First-principles data

r2SCAN meta-GGA predicts that GaNb2C MAX phase has a magnetic moment of 0.00 μB per formula unit. r²SCAN+rVV10 gives hexagonal Bi5MgLa3 (P63/mcm) a magnetic moment per formula unit of 0.00 μB. HSE06 hybrid DFT predicts that monoclinic Cr5Te6Se2 (C2/m) has a net moment of 14.61 μB/formula unit. r2SCAN meta-GGA predicts that tetragonal MgThSi2 (I41/amd) has a net moment of 0.00 μB/formula unit. r2SCAN meta-GGA gives rhombohedral OsKF6 (R-3m) (remark: another spin order may be lower) a total magnetic moment of 3.00 μB per formula unit. r²SCAN+U predicts that AlVO4 (C2/m) has a total spin moment per formula unit of 0.00 μB. WC gives tetragonal AlMnLa2O6 (P4/mmm) (remark: other calculations of this phase find no net moment) a magnetic moment of 4.00 μB/formula unit. r2SCAN meta-GGA gives TiGe2N4 (Pnma) a total spin moment of 0.00 μB/formula unit. AM05+U predicts that rhombohedral SnCu2GeO6 (R3) (remark: another spin order may be lower) has a total magnetization of 2.0 μB per formula unit. r²SCAN+rVV10 gives orthorhombic Cs2Sr3Ti4O13H2 (Fmm2) a total magnetic moment per formula unit of 0.00 μ_B. DFT (PBE) gives HfTiV2O8 (C222) (remark: another spin order may be lower) a magnetic moment per formula unit of 2.00 μB. r²SCAN+U predicts that monoclinic Nb2Ni3Pb3Li4O16 (Cm) (remark: the magnetic order is undecided) has a magnetic moment of 2.00 μB per formula unit.